Q: What does r2SCAN give for tetragonal TiV5Pt2 (space group #115)?
A: The density is 10.2 g/cm³.

Task: estimate the r2SCAN result for O on P's site next to Zn on Ga's site in zinc-blende GaP (space group F-43m).
Answer: lowest energy found relative to the nearest pair (charge 0, 4.52 Å apart) 0.56 eV

Q: What does r²SCAN+rVV10 give for monoclinic K2AgPu2S6 (space group #12)?
A: The volume is 27 Å³/atom.

Q: What does r²SCAN+rVV10 with HSE06 band edges give for Pnma Pt2Ge3(100) on P42/nmc HfO2(101) (remark: this method failed a lab check: a barrier's change between two metals on one substrate)?
A: The electron barrier is 2.71 eV and the hole barrier is 3.60 eV.

Q: What does r²SCAN+rVV10 give for monoclinic Co2TaS3 (space group #11)?
A: The net magnetic moment is 0.0 μB/atom.

Task: estimate the r2SCAN result for Zn3Al7 (space group C2/m).
Answer: mean Bader charge (Zn) -0.56 e and mean Bader charge (Al) 0.24 e

Task: estimate the r2SCAN result for tetragonal Fe2IrPt (space group #123).
Answer: sizes of spin moments (with spin-orbit coupling, Fe) 3.26 μB

Task: estimate the vdW-DF3-opt1 result for orthorhombic TiMo2Ga9 (space group #69).
Answer: formation energy -0.2 eV/atom

Q: What does r2SCAN give for La2NiIr3Al4 (space group P-4m2)?
A: The nearest neighbours (Ir–Al) is 2.44 Å, the nearest neighbours (Ni–Al) is 2.44 Å and the nearest neighbours (La–Ir) is 3.24 Å.

Q: What does r²SCAN shifted to the HSE06 gap give for orthorhombic SrCuScSe2S (space group #63)?
A: The computed onset above band gap is 0.47 eV, the onset of direct absorption at 10 per μm is 3.00 eV, the direct absorption at 589 nm is 1.1 per μm and the efficiency of an ideal solar cell 0.5 μm thick by direct absorption is 14.2 %.

Task: estimate the PBEsol result for cubic CrAu3 (space group #221) (+1% biaxial strain in the (001) plane).
Answer: net magnetic moment 1.1 μB/atom

Q: What does r2SCAN give for CsNaTiO3 (space group Cmcm)?
A: The bulk over shear modulus is 2.20, the longitudinal sound speed is 4.73 km/s, the transverse sound speed is 2.51 km/s, the mean sound speed is 2.81 km/s, the Debye temperature is 333 K and the minimum lattice thermal conductivity is 0.86 W/(m K).